First-principles data

Formula	Space group	Functional	Spin polarisation at Fermi level [%]
MnRhGe	#189	r2SCAN meta-GGA	-29
W4Mo3Cr	#123	r2SCAN meta-GGA	-3
Pd5Pt3	R-3m	r2SCAN meta-GGA	-22
MnCo4	#87	r2SCAN meta-GGA	-57
Ba5VN5	C2/m	r²SCAN+rVV10	-90